DFT results

Sr4Cu3Mn2O4S4 (space group Ibam), (011) surface, ending in S over Sr and Cu2O2 and, on the other side, ending in Mn over S by DFT (r2SCAN) → mean surface energy γ 0.88 J/m^2, average isotropic surface stress (positive = tensile) 0.3 N/m
ThB4 (thorium tetraboride) (space group No. 127), (110)-oriented surface, terminated by B over 2 B and, on the other side, terminated by Th2B2 over B by DFT (r2SCAN) → mean surface energy γ 2.40 J/m^2, average isotropic surface stress (positive = tensile) 1.1 N/m